First-principles data

zinc-blende CdSe (space group F-43m) was studied in r2SCAN+rVV10, where its cell volume V (8 atoms) equals 227.2 Å³.

Within r2SCAN+D3(BJ), C2H7N3Se2 (space group P-1) is found to have a cell volume V (Z = 2) of 291.2 Å³.

Within HSE06 hybrid DFT, monoclinic KHoW2O8 is found to have a cell volume V (Z = 4) of 629.3 Å³.

Within HSE06 hybrid DFT, rhombohedral BaCu2Al (space group R-3m) is found to have a cell volume V (hexagonal axes) of 282.8 Å³, a number of atoms in the cell of 12 and a volume per atom of 23.56 Å³.

Within r2SCAN+U, monoclinic LiFePO5 (space group C2/m) is found to have a cell volume V of 357.1 Å³ and a number of formula units Z of 4.

monoclinic AgOs2O2Br6 (space group Cm) was studied in r2SCAN+rVV10, where its cell volume V equals 500.9 Å³ and its number of atoms in the cell equals 22.

cubic Hf2RuCu (space group Fm-3m) was studied in HSE06 hybrid DFT, where its cell volume V equals 272.3 Å³, its number of formula units Z equals 4 and its volume per atom equals 17.02 Å³.

Within DFT-LDA, cubic Hf2RuRh (space group Fm-3m) is found to have a cell volume V of 260.6 Å³, a number of formula units Z of 4 and a volume per atom of 16.29 Å³.